DFT results

## Ni4CuZn intermetallic (space group Cmmm)
r2SCAN results
logarithmic volume derivative of the magnetic moment: 2.18
bulk modulus: 185 GPa

## RhO2 (space group Pa-3)
r2SCAN results
logarithmic volume derivative of the magnetic moment: 2.01
bulk modulus: 283 GPa

## HfTi5Al3 intermetallic (space group P6_3/mcm)
r2SCAN results
logarithmic volume derivative of the magnetic moment: 7.33
bulk modulus: 112 GPa

## MnCoZn2 intermetallic (space group I4/mmm)
r2SCAN results
logarithmic volume derivative of the magnetic moment: 0.59
bulk modulus: 118 GPa

## Sc2Ni3Sn2 intermetallic (space group R3m)
r2SCAN results
logarithmic volume derivative of the magnetic moment: 1.45
bulk modulus: 120 GPa

## Zr3Au4Ga2 intermetallic (space group C2/m)
r2SCAN results
logarithmic volume derivative of the magnetic moment: 6.50
bulk modulus: 135 GPa

## barium calcium palladium oxide Ba2CaPdO6 (space group Fm-3m)
r2SCAN results
logarithmic volume derivative of the magnetic moment: 0.16

## yttrium iron silicide YFeSi (space group P4/nmm)
r2SCAN results
logarithmic volume derivative of the magnetic moment: 0.27
bulk modulus: 95.1 GPa

## scandium aluminum silicide Sc6AlSi2 (space group Immm)
r2SCAN results
logarithmic volume derivative of the magnetic moment: 1.05